DFT results

At the r²SCAN level, RbCuGaF₆ (C2) shows a vibrational entropy (50 K) of 32.4 J/(mol K), a vibrational entropy (100 K) of 84.6 J/(mol K), a vibrational entropy (200 K) of 178.2 J/(mol K), a vibrational entropy (298 K) of 249.3 J/(mol K), a vibrational entropy (600 K) of 393.3 J/(mol K) and a vibrational entropy (1000 K) of 504.9 J/(mol K). At the r²SCAN level, Pu₂O₂Te (I4/mmm) shows an energy above hull of 0.0 meV/atom, a cohesive energy of 5.81 eV/atom, a states at Fermi level of 0.46 per eV per atom, an unenhanced Sommerfeld coefficient of 5.45 mJ/(mol K²), a density of 10.58 g/cm³ and a formation energy with spin-orbit coupling of -2.903 eV/atom. As measured, Fe2TiO4 (titanomagnetite, Fd-3m) has a heat capacity of 142.3 J/(mol K) (298 K). According to r²SCAN+U, Fe₂TiO₄ (C2/c) has an isochoric heat capacity (50 K) of 18.9 J/(mol K), an isochoric heat capacity (100 K) of 53.9 J/(mol K), an isochoric heat capacity (200 K) of 109.2 J/(mol K), an isochoric heat capacity (298 K) of 137.2 J/(mol K), an isochoric heat capacity (600 K) of 163.8 J/(mol K) and an isochoric heat capacity (1000 K) of 170.1 J/(mol K). According to PBEsol+DMFT, the (001) surface of FeAs₄ (C2/m) (film thickness 9.3 Å) has an electronic heat capacity coefficient γ of 7.640 mJ/(mol K²). According to r²SCAN, IrCuGa₂ (Cmme) has an energy above hull of 12 meV/atom, a cohesive energy of 4.54 eV/atom, a states at Fermi level of 0.10 per eV per atom, an unenhanced Sommerfeld coefficient of 0.96 mJ/(mol K²), a density of 12.09 g/cm³ and a formation energy with spin-orbit coupling of -0.353 eV/atom. According to r²SCAN, SrZn₇Al₅ (Imm2) has an energy above hull of 89 meV/atom, a cohesive energy of 2.40 eV/atom, a states at Fermi level of 0.29 per eV per atom, an unenhanced Sommerfeld coefficient of 8.8 mJ/(mol K²) and a density of 5.12 g/cm³. According to r²SCAN, harmonic, at constant volume, BaSr₅O₆ (C2/m) has a harmonic heat capacity at 298 K by r2SCAN of 271 J/(mol K). According to PBEsol+DMFT, CoGe (Pnma) has an electronic heat capacity coefficient γ of 5.412 mJ/(mol K²).